DFT results

HSEsol gives Na$_{2}$Sr$_{2}$O$_{6}$ (C2/m, No. 12) a unit cell volume of 264.2 Å³ and a number of atoms in the cell of 20.

HSE06 predicts that K2FeIO6 (Fm-3m) has a unit cell volume (Z = 4) of 479.6 Å³.